First-principles data

We ran DFT-r2SCAN on Mg$_{6}$Co$_{16}$Si$_{7}$ (Fm-3m, no. 225) and found that its unit cell volume (116 atoms) is 1418 Å³. When CdHgZn$_{2}$S$_{4}$ (I-42m, no. 121) is calculated with DFT-PBEsol, the unit cell volume (16 atoms) is 350.9 Å³. When AsS (Fm-3m, no. 225) is calculated with PET-OMAD-S (machine-learned potential), the unit cell volume (Z = 4) is 148.7 Å³ and the volume per atom is 18.59 Å³. We ran DFT-r2SCAN on NdYBI$_{2}$Br$_{6}$ (P1, no. 1) and found that its unit cell volume is 929.9 Å³ and its number of atoms in the cell is 22. We ran DFT-r2SCAN on TlCu3Sc2S5 (Cmcm) and found that its unit cell volume is 811.4 Å³, its number of formula units Z is 4 and its volume per atom is 18.44 Å³. When MgFeVO4 (P41) is calculated with r2SCAN+U, the unit cell volume (Z = 4) is 300.7 Å³ and the volume per atom is 10.74 Å³. We ran PBE+U on GdCu2Al10 (Cmcm) and found that its unit cell volume is 870.0 Å³ and its number of formula units Z is 4. When PbGeSSe (Pmn21) is calculated with DFT-PBEsol, the unit cell volume is 191.0 Å³ and the number of atoms in the cell is 8. When Ti$_{3}$MoAl$_{2}$ (P-3m1, no. 164) is calculated with DFT-r2SCAN, the unit cell volume (Z = 1) is 95.64 Å³. When Li$_{2}$Cr$_{3}$TeO$_{8}$ (P6$_{3}$mc, no. 186) is calculated with PBE+U, the unit cell volume (Z = 2) is 304.1 Å³ and the volume per atom is 10.86 Å³. When Cs$_{15}$CuPd$_{8}$I$_{16}$Cl$_{32}$ (Cm, no. 8) is calculated with HSEsol, the unit cell volume is 4726 Å³ and the number of atoms in the cell is 144. We ran DFT-PBEsol on Y$_{2}$S$_{3}$ (R-3, no. 148) and found that its unit cell volume (hexagonal axes, Z = 6) is 770.9 Å³ and its volume per atom is 25.70 Å³. When perovskite GdTiO$_{3}$ is calculated with DFT-r2SCAN, the unit cell volume is 234.8 Å³ and the number of atoms in the cell is 20. We ran MACE-MPA-0+D3(BJ) (machine-learned potential) on CdSnSiO5 (C2/c) and found that its unit cell volume (32 atoms) is 395.3 Å³ and its volume per atom is 12.35 Å³. We ran r2SCAN+rVV10 on Ca$_{2}$SeS (P-4m2, no. 115) and found that its unit cell volume (4 atoms) is 130.8 Å³. We ran DFT-r2SCAN on Zn$_{6}$TeS$_{5}$ (P31m, no. 157) and found that its unit cell volume is 250.8 Å³ and its number of formula units Z is 1. When BaAlGe (P-6m2, no. 187) is calculated with DFT-r2SCAN, the unit cell volume is 85.46 Å³ and the number of formula units Z is 1. When SrMgAg$_{2}$ (P6$_{3}$/mmc, no. 194) is calculated with DFT-r2SCAN, the unit cell volume (Z = 2) is 208.9 Å³ and the volume per atom is 26.11 Å³. When scheelite CaWO$_{4}$ is calculated with rev-vdW-DF2, the unit cell volume is 312.7 Å³ and the number of atoms in the cell is 24. When ScAgTe$_{2}$ (P2/m, no. 10) is calculated with DFT-r2SCAN, the unit cell volume is 233.4 Å³, the number of formula units Z is 2 and the volume per atom is 29.18 Å³. When K$_{4}$Cu$_{2}$PSb (Amm2, no. 38) is calculated with DFT-r2SCAN, the unit cell volume is 471.2 Å³, the number of atoms in the cell is 16 and the volume per atom is 29.45 Å³. When NiCu (P-6m2) is calculated with MEAM (force field), the unit cell volume is 22.73 Å³ and the number of formula units Z is 1. We ran DFT-r2SCAN on LaMnGe$_{3}$ (Cmmm, no. 65) and found that its unit cell volume (20 atoms) is 422.4 Å³ and its volume per atom is 21.12 Å³. We ran AM05 on KAg$_{3}$ZrSe$_{4}$ (P-43m, no. 215) and found that its unit cell volume (Z = 1) is 265.2 Å³.